Calculated properties

Formula; Space group; Theory; Ratio of the lowest phonon gap's upper edge to its lower (1 if there is no gap) by r2SCAN; Zero-point energy by r2SCAN [meV per atom]; Vibrational entropy at 298 K by r2SCAN [J/(mol K)]
K2PdO2; Immm; r2SCAN, harmonic; 1.36; 45.2; 139.5